Computed values

hybrid DFT (HSE06) gives RbMgAsI6 (P312) a theoretical VBM–CBM gap of 3.22 eV.

DFT (r2SCAN) gives Zn15Ti16GeO48 (R3) a theoretical VBM–CBM gap of 1.60 eV.

DFT (r2SCAN) predicts that N₂OSr₂ (I4₁/amd) has a theoretical VBM–CBM gap of 0.50 eV.

hybrid DFT (HSE06) gives Rh2Al2Sn (P-3m1) a theoretical VBM–CBM gap of 0.00 eV.